Simulation summary

| crystal | symmetry | case | theory | excess of the least direct gap over the band gap in PBE-1/2 on F 2p [eV] |
|---|---|---|---|---|
| tetragonal RbBF₄ | I4₁/amd | shells: F 2p | PBE-1/2 on F 2p | 0.02 |